Calculated properties

With r²SCAN, we obtain for tetragonal Be₂Cu₂Rh (I4/mmm, #139) a volume of the conventional unit cell of 104.5 Å³ and a number of atoms in the cell of 10.

Calculations on LiIrGa2 (Fm-3m) with r²SCAN yield a volume of the conventional unit cell (16 atoms) of 219.2 Å³.

Calculations on monoclinic Zr₂PdSe₄ (Pm, #6) with r²SCAN yield a volume of the conventional unit cell of 166.2 Å³ and a number of atoms in the cell of 7.

With GGA-PBEsol, we obtain for KO3Cl phase II (R3m) a volume of the conventional unit cell (hexagonal axes, 15 atoms) of 244.0 Å³ and a volume per atom of 16.27 Å³.

With r2SCAN+rVV10, we obtain for monoclinic Hf(HPO₄)₂·H₂O (P2₁/c, #14) a volume of the conventional unit cell (64 atoms) of 678.4 Å³ and a volume per atom of 10.60 Å³.

Calculations on cubic SnCuCoHf (F4̄3m, #216) with r²SCAN yield a volume of the conventional unit cell of 246.4 Å³ and a number of atoms in the cell of 16.

Calculations on monoclinic AlPSe₃ (C2/m, #12) with r2SCAN+D3(BJ) yield a volume of the conventional unit cell (20 atoms) of 512.5 Å³ and a volume per atom of 25.63 Å³.

Calculations on rhombohedral MoNb₃S₈ (R3m, #160) with r2SCAN+D3(BJ) yield a volume of the conventional unit cell (hexagonal axes) of 681.7 Å³ and a number of atoms in the cell of 36.

With PET-MAD-S 1.6 (machine-learned potential), we obtain for monoclinic ZrCu₂Tl₂S₄ (C2/m, #12) a volume of the conventional unit cell (Z = 2) of 384.2 Å³.

Calculations on orthorhombic Al₄WTi (Fdd2, #43) with GGA-PBEsol yield a volume of the conventional unit cell (Z = 8) of 879.8 Å³.

With r²SCAN, we obtain for tetragonal AgAcOS (P4/nmm, #129) a volume of the conventional unit cell of 160.8 Å³, a number of atoms in the cell of 8 and a volume per atom of 20.10 Å³.

With GGA-PBEsol, we obtain for orthorhombic RbH₂SeI (Pmma, #51) a volume of the conventional unit cell of 315.0 Å³ and a number of formula units Z of 2.

With HSE, we obtain for Ir7Ge3Si (P-6m2) a volume of the conventional unit cell (11 atoms) of 165.3 Å³.

Calculations on cubic ZnTe (F4̄3m, #216) with AM05 yield a volume of the conventional unit cell of 226.3 Å³, a number of atoms in the cell of 8 and a volume per atom of 28.29 Å³.

With EAM (force field), we obtain for cubic CuPdZrMg (F4̄3m, #216) a volume of the conventional unit cell of 279.7 Å³ and a number of atoms in the cell of 16.

With rigid-ion Morse (force field), we obtain for pyrite-type GeO₂ a volume of the conventional unit cell of 107.1 Å³ and a number of formula units Z of 4.